| crystal | symmetry | method | result |
|---|---|---|---|
| NdGaO3 | P6_3cm | r²SCAN | volume of the unit cell (Z = 6) 405.3 Å³ |
| Hf2VW3 | P4/mmm | GGA-PBEsol | cell volume V (Z = 1) 100.0 Å³; volume per atom 16.67 Å³ |
| L12 NbRu3 | - | r²SCAN | unit cell volume 58.03 Å³; number of atoms in the cell 4 |
| cotunnite-type SrH2 | Pnma | B3LYP | conventional cell volume (12 atoms) 182.9 Å³; volume per atom 15.24 Å³ |